{"compound": "SrZnO2", "space_group": "Pnma", "system": "F_O, 4c site (0.26, 0.25, 0.46), most favorable growth conditions for this defect", "method": "r2SCAN with HSE06 band edges", "formation energy at the VBM for charge state +1 [eV]": -1.51, "formation energy at the VBM for charge state -1 [eV]": 5.87}
{"compound": "Zn2P2S6", "space_group": "C2/m", "system": "V_P, under the most favorable growth conditions for the defect", "method": "r2SCAN+rVV10 with HSE06 band edges", "formation energy at the VBM for charge state -3 [eV]": 8.42}
{"compound": "sinoite (Si2ON2)", "system": "Sb_Si, under the most favorable growth conditions for the defect", "method": "r2SCAN with HSE06 band edges", "remark": "further charges may be stable", "formation energy at the VBM for charge state +1 [eV]": 2.12, "formation energy at the VBM for charge state 0 [eV]": 4.92, "formation energy at the VBM for charge state -1 [eV]": 8.49, "formation energy at the VBM for charge state -2 [eV]": 14.25, "formation energy at the VBM for charge state -3 [eV]": 19.90}
{"compound": "ZnGa2S4", "space_group": "P-42m", "system": "V_S, under the most favorable growth conditions for the defect", "method": "r2SCAN with HSE06 band edges", "formation energy at the VBM for charge state +2 [eV]": -0.51, "formation energy at the VBM for charge state +1 [eV]": 1.00, "formation energy at the VBM for charge state 0 [eV]": 1.88, "formation energy at the VBM for charge state -1 [eV]": 4.57, "formation energy at the VBM for charge state -2 [eV]": 7.29}
{"compound": "Cu2CdGeTe2S2", "space_group": "C2", "system": "In on Cd's site, in the growth that favours it most", "method": "r2SCAN with HSE06 band edges", "formation energy at the VBM for charge state +1 [eV]": -0.20, "formation energy at the VBM for charge state 0 [eV]": 0.83, "formation energy at the VBM for charge state -1 [eV]": 2.32}
{"compound": "ZnInAsTe", "space_group": "R3m", "system": "F_Te, under the most favorable growth conditions for the defect", "method": "r2SCAN+rVV10 with HSE06 band edges", "remark": "further charges may be stable", "formation energy at the VBM for charge state +1 [eV]": 0.83, "formation energy at the VBM for charge state -1 [eV]": 2.77}
{"compound": "AgMnO4", "space_group": "P21/c", "system": "F_O, defect on 4e at 0.23, 0.56, 0.48, at the chemical potentials of the phases the host would decompose to", "method": "r2SCAN with HSE06 band edges", "formation energy at the VBM for charge state 0 [eV]": 0.63, "formation energy at the VBM for charge state -1 [eV]": 1.75}
{"compound": "Ca3SeS2", "space_group": "P-3m1", "system": "V_S, under the most favorable growth conditions for the defect", "method": "r2SCAN with HSE06 band edges", "remark": "further charges may be stable", "formation energy at the VBM for charge state +2 [eV]": -3.36, "formation energy at the VBM for charge state +1 [eV]": -2.01, "formation energy at the VBM for charge state 0 [eV]": 0.44}
{"compound": "Lu3Ga5O12 garnet", "system": "V_Lu, under the most favorable growth conditions for the defect", "method": "r2SCAN with HSE06 band edges", "formation energy at the VBM for charge state +3 [eV]": 6.16, "formation energy at the VBM for charge state -2 [eV]": 9.21, "formation energy at the VBM for charge state -3 [eV]": 11.41}
{"compound": "diamond cubic Si", "system": "Pt_i, under the most favorable growth conditions for the defect", "method": "r2SCAN with HSE06 band edges", "remark": "further charges may be stable", "formation energy at the VBM for charge state +3 [eV]": 3.31, "formation energy at the VBM for charge state +2 [eV]": 2.63, "formation energy at the VBM for charge state +1 [eV]": 2.53, "formation energy at the VBM for charge state 0 [eV]": 2.49, "formation energy at the VBM for charge state -1 [eV]": 3.99}
{"compound": "LaInGeS4", "space_group": "P21", "system": "Fe on Ge's site, in the growth that favours it most", "method": "r2SCAN+rVV10 with HSE06 band edges", "formation energy at the VBM for charge state +2 [eV]": 0.83, "formation energy at the VBM for charge state +1 [eV]": 0.76, "formation energy at the VBM for charge state 0 [eV]": 1.07, "formation energy at the VBM for charge state -1 [eV]": 1.50, "formation energy at the VBM for charge state -2 [eV]": 3.05, "formation energy at the VBM for charge state -3 [eV]": 5.28}
{"compound": "GaTeF", "space_group": "Pm", "system": "Si_Ga, 1b position, fractional coordinates 0.14, 0.5, 0.52, optimal growth conditions for forming the defect", "method": "r2SCAN+rVV10 with HSE06 band edges", "remark": "further charges may be stable", "formation energy at the VBM for charge state +1 [eV]": 0.66, "formation energy at the VBM for charge state -1 [eV]": 5.05}